Task: estimate the SevenNet-l3i5 (machine-learned potential) result for rhombohedral Cr2MoN5Ti2 in R3m.
Answer: unit cell volume (hexagonal axes, Z = 3) 279.8 Å³

Q: What does HSE06 give for AuInGeS4 in I-4?
A: The unit cell volume is 341.2 Å³ and the number of formula units Z is 2.

Q: What does PBEsol give for triclinic As5O14Sb3 in P-1?
A: The unit cell volume (22 atoms) is 300.7 Å³.

Task: estimate the PBE result for cubic K3SbS4 (potassium thioantimonate) in I-43m.
Answer: unit cell volume (16 atoms) 481.0 Å³